PET-OMat-S (machine-learned potential) predicts that Heusler UNi2Sn has a cell volume V (Z = 4) of 270.2 Å³.

MACE-MPA-0 (machine-learned potential) predicts that ordered Al0.75Ga1.25O3 (P1) has a unit cell volume of 184.9 Å³, a number of atoms in the cell of 20 and a volume per atom of 9.246 Å³.

r²SCAN predicts that KLiO (Cmce) has a unit cell volume of 349.0 Å³, a number of formula units Z of 8 and a volume per atom of 14.54 Å³.

LDA predicts that TaW2Mo (Pmmm) has a cell volume V (Z = 1) of 62.54 Å³ and a volume per atom of 15.64 Å³.

rev-vdW-DF2 gives Zr3As2Se2 (R-3m) a unit cell volume (hexagonal axes) of 468.3 Å³ and a number of formula units Z of 3.

r²SCAN predicts that Cs2NaNbOBr5 (I4mm) has a cell volume of 623.3 Å³ and a number of formula units Z of 2.

PET-OMat-S (machine-learned potential) predicts that MgMnTe2 (P-3m1) (remark: not the ground state) has a cell volume of 103.2 Å³ and a number of formula units Z of 1.

r²SCAN gives HfSnO3 (R-3) a unit cell volume (hexagonal axes, Z = 6) of 540.3 Å³ and a volume per atom of 18.01 Å³.

PBEsol predicts that Sc6Hf2N (Fm-3m) has a conventional cell volume (36 atoms) of 737.6 Å³.

PET-OMat-S (machine-learned potential) gives moganite (silica) (C2/c) a volume of the conventional unit cell of 493.2 Å³ and a number of formula units Z of 12.

SevenNet-l3i5 (machine-learned potential) predicts that MgCd2Hf3N6 (P31m) has a volume of the conventional unit cell (12 atoms) of 160.8 Å³ and a volume per atom of 13.40 Å³.

TPSSh predicts that VInF3 (Pm-3m) has a unit cell volume (Z = 1) of 72.96 Å³ and a volume per atom of 14.59 Å³.

HSEsol gives KAgS (P-6m2) a unit cell volume of 73.41 Å³, a number of atoms in the cell of 3 and a volume per atom of 24.47 Å³.

r²SCAN+rVV10 gives ordered CdSn0.5Ge0.5As2 (I-4) a cell volume (16 atoms) of 422.9 Å³ and a volume per atom of 26.43 Å³.

r²SCAN gives MgPt6Ga (P4/mmm) a cell volume V (8 atoms) of 120.3 Å³.

r²SCAN+rVV10 gives Cu2MgSiTe4 (I-42m) a unit-cell volume of 438.4 Å³ and a number of atoms in the cell of 16.

PBEsol predicts that TiTaC2 (R-3m) has a conventional cell volume (hexagonal axes, Z = 3) of 125.3 Å³ and a volume per atom of 10.44 Å³.

r²SCAN+rVV10 gives La3Au3As4 (I-43d) a volume of the conventional unit cell (Z = 4) of 936.8 Å³ and a volume per atom of 23.42 Å³.

HSE06 predicts that ordered Sn0.25Si0.375Ge0.375 (Cm) has a conventional cell volume of 389.4 Å³ and a number of atoms in the cell of 16.

MACE-MPA-0 (machine-learned potential) predicts that Y2NiN2 (I4/mmm) has a cell volume (Z = 2) of 143.8 Å³.

PET-MAD-S 1.6 (machine-learned potential) gives V5Cu (Cmmm) a unit cell volume (Z = 2) of 155.2 Å³.

PET-OMat-S (machine-learned potential) predicts that ordered KCaP0.5As0.5 (P4mm) has a unit cell volume (6 atoms) of 197.0 Å³.

HSE06 predicts that AgGaAl2As2Te2 (P-4m2) has a unit cell volume of 213.3 Å³ and a number of formula units Z of 1.

HSE06 predicts that CuMgP2O7 (C2/c) has a cell volume (44 atoms) of 475.1 Å³ and a volume per atom of 10.80 Å³.

revPBE predicts that cubic indium nitride has a volume of the conventional unit cell of 134.0 Å³, a number of formula units Z of 4 and a volume per atom of 16.75 Å³.

SevenNet-0 (machine-learned potential) gives ordered SbTe0.5Se0.5 (R-3m) (remark: doubtful: it relaxed to a cell whose proportions differ from the given one's by over 8%) a unit cell volume (hexagonal axes) of 349.3 Å³ and a number of atoms in the cell of 12.

PBE gives Rb2PtC2 (P-3m1) a cell volume of 135.9 Å³ and a number of formula units Z of 1.

rVV10 gives C38H22 (P21/c) (remark: doubtful: the cell isn't fully relaxed) a unit cell volume (120 atoms) of 1235 Å³ and a volume per atom of 10.29 Å³.

PBEsol gives Ba2Sr2BiSb (Imm2) a volume of the conventional unit cell (Z = 2) of 478.9 Å³.

HSE06 gives HfVZnGa (F222) a volume of the conventional unit cell (Z = 4) of 254.8 Å³.

r²SCAN gives BaMgO2 (Cmcm) a volume of the conventional unit cell of 251.7 Å³ and a number of atoms in the cell of 16.

HSE06 predicts that Ag2Cu2TiS4 (I-42m) has a cell volume (Z = 2) of 364.3 Å³.